When RbSr2IO6 [R-3] is calculated with DFT-r2SCAN, the volume of the unit cell (hexagonal axes, 30 atoms) is 495.6 Å³.

When ordered ScRu2Ga0.5Al0.5 [P4/mmm] is calculated with DFT-r2SCAN, the volume of the unit cell (8 atoms) is 118.6 Å³ and the volume per atom is 14.82 Å³.

We ran DFT-PBEsol on Mg4BC [P3m1] and found that its volume of the unit cell is 88.52 Å³ and its number of formula units Z is 1.

When rock salt CeO is calculated with DFT-PBEsol, the volume of the unit cell is 118.7 Å³, the number of atoms in the cell is 8 and the volume per atom is 14.84 Å³.

When Ag3ScO3 [P-3m1] is calculated with DFT-r2SCAN, the volume of the unit cell (Z = 8) is 855.7 Å³.

We ran DFT-r2SCAN on Ti4Nb2O13 [C2/c] and found that its volume of the unit cell is 834.5 Å³ and its number of atoms in the cell is 76.

We ran DFT-PBEsol on tetragonal SrHfO3 and found that its volume of the unit cell is 268.8 Å³ and its number of formula units Z is 4.

When filled skutterudite LaFe4Sb12 is calculated with DFT-r2SCAN, the volume of the unit cell (34 atoms) is 772.1 Å³.